{"compound": "MnB2GeO6", "space_group": "R-3", "system": "ferromagnetic", "method": "HSE06", "volume per atom [Å^3/atom]": 9.2}
{"compound": "AlB4N3P2", "space_group": "R3m", "system": "-1% biaxial strain in the (0001) plane", "method": "r2SCAN", "remark": "without LO-TO splitting", "highest Γ-point phonon frequency [cm-1]": 1116}
{"compound": "ScPd3 on a Ge(001) substrate", "method": "r2SCAN", "areal energy density of the interface [J m-2]": 0.30}
{"compound": "rock-salt rubidium fluoride", "space_group": "Fm-3m", "system": "(210) facet, top layer RbF, then RbF, from the bulk band edges", "method": "r2SCAN", "E_vac − E_CBM [eV]": -0.12}
{"compound": "AuGeAs", "space_group": "C2", "system": "Si on As's site, in the growth that favours it most", "method": "r2SCAN with HSE06 band edges", "defect formation energy ΔH_D,q (q = 0, E_F = E_V) [eV]": 0.60, "defect formation energy ΔH_D,q (q = -1, E_F = E_V) [eV]": 0.61}
{"compound": "Ni2Pt6Ga", "space_group": "C2/m", "method": "r2SCAN", "rigidity modulus [GPa]": 78.3, "Young's modulus [GPa]": 211, "Poisson's ratio σ": 0.34, "crystal density [g/cm3]": 17.6, "inverse volume compressibility [GPa]": 226, "universal elastic anisotropy index": 0.51}
{"compound": "K5PS", "space_group": "P4/mmm", "method": "PBEsol", "volume per atom [Å^3/atom]": 31.0}
{"compound": "HgCd7Te8", "space_group": "F-43m", "system": "hole-type charge carriers", "method": "HSE06 with spin–orbit coupling", "thermopower at 900 K for a doping level of 1e+18 cm⁻³ [μV/K]": 602, "thermopower at 900 K for a doping level of 1e+19 cm⁻³ [μV/K]": 412, "thermopower at 900 K for a doping level of 1e+20 cm⁻³ [μV/K]": 222, "thermopower at 900 K for a doping level of 1e+21 cm⁻³ [μV/K]": 78}
{"compound": "La2CrCoO6", "space_group": "R-3", "method": "r2SCAN", "volume per atom [Å^3/atom]": 11.8}
{"compound": "Dy5Tc2O12", "space_group": "C2/m", "method": "r2SCAN", "hole effective mass at 2° from the a axis [m0]": 2.2, "effective hole mass parallel to b [m0]": 9.0, "effective mass of holes at 2° to the ab-plane normal [m0]": 10}
{"compound": "La3BeAlS7", "space_group": "P63", "system": "Si substitutional on Al (Si_Al)", "method": "r2SCAN with HSE06 band edges", "remark": "further charges may be stable", "E(+/-) - E_VBM [eV]": 1.74, "E_CBM - E(+/-) [eV]": 1.27}
{"compound": "MgZn2S3", "space_group": "I-4m2", "method": "PBEsol", "lowest zone-centre optic mode frequency (negative when imaginary) [cm-1]": 77.26, "mean electronic dielectric constant ε_∞": 5.341, "directionally averaged long-wavelength refractive index": 2.311, "n_e − n_o": -0.035}